Within r²SCAN, AlCo3Lu2(20-25) (space group #166) is found to have a surface formation energy of 1.77 J/m^2.
Th3La2Ge3C(10-12) (space group #193) was studied in r²SCAN, where its surface formation energy equals 1.04 J/m^2.
The (10-10) surface of Sc3Ru3Ge2B (space group P-62m) (ending in Sc over Ge) was studied in r²SCAN, where its surface formation energy equals 1.94 J/m^2.
Nb5GeB2(103) (space group #140) was studied in r²SCAN, where its surface formation energy equals 2.75 J/m^2.
Nb2Ti2LaLi3O12(310) (space group #201) was studied in r²SCAN (remark: perhaps lowered by a distortion), where its surface formation energy equals 1.30 J/m^2.
Within r2SCAN+rVV10, AgTe2(101) (space group #12) is found to have a surface formation energy of 0.37 J/m^2.
The (111) surface of Sr2Ir3O8 (space group C2/m) was studied in r²SCAN, where its surface formation energy equals 0.99 J/m^2.
NbTiHf4Mg2N8(110) (space group #139) was studied in r²SCAN, where its surface formation energy equals 1.52 J/m^2.
Within MS-B86bl, the (100) surface of RbLi2F3 (space group I4/mmm) (5.8 Å film) (remark: doubtful: it includes the strain energy of another functional's geometry) is found to have a surface formation energy of 0.27 J/m^2.
Within r²SCAN, PtV18Si18As17(001) (space group #99) is found to have a surface formation energy of 1.02 J/m^2.
The (01-12) surface of Bi4TeS2 (space group R-3m) was studied in r2SCAN+D4, where its surface formation energy equals 0.42 J/m^2.
Within r²SCAN, Bi2AlRh3(11-22) (space group #193) is found to have a surface formation energy of 0.76 J/m^2.
GaInP2(11-20) (space group #166) (9.9 Å thin film) was studied in LDA (remark: doubtful: it includes the strain energy of another functional's geometry), where its surface formation energy equals 0.82 J/m^2.
Within r²SCAN, alpha-divanadium carbide(001) (V termination above C) is found to have a surface formation energy of 3.34 J/m^2.
Within r²SCAN, the (110) surface of Ca5As4P4 (space group C2/m) (ending in half a plane of Ca over As) is found to have a surface formation energy of 0.86 J/m^2.
SnAc2Te(105) (space group #141) was studied in r²SCAN, where its surface formation energy equals 0.67 J/m^2.
The (011) surface of KLa2CuSe4 (space group Cmcm) was studied in r2SCAN+rVV10, where its surface formation energy equals 0.67 J/m^2.
monoclinic vanadium dioxide(001) (space group #14) (2 O termination above V) was studied in r²SCAN, where its surface formation energy equals 0.94 J/m^2.
Within r²SCAN, spinel Y2CaS4(310) is found to have a surface formation energy of 0.74 J/m^2.
Within r2SCAN+rVV10, the (001) face of dithallium tritelluride (Tl2Te3) (space group #15) is found to have a surface formation energy of 0.32 J/m^2.
Zn2NiTi(311) (space group #225) (non-spin-polarized) was studied in r²SCAN (remark: perhaps lowered by a distortion), where its surface formation energy equals 1.63 J/m^2.
Al3GaSb4(210) (space group #31) was studied in r2SCAN+rVV10, where its surface formation energy equals 0.65 J/m^2.
Within r2SCAN+rVV10, the (310) face of carbon monoxide (CO) (space group #62) is found to have a surface formation energy of 0.05 J/m^2.
Within r²SCAN, La4Sr3O9(201) (space group #9) is found to have a surface formation energy of 0.93 J/m^2.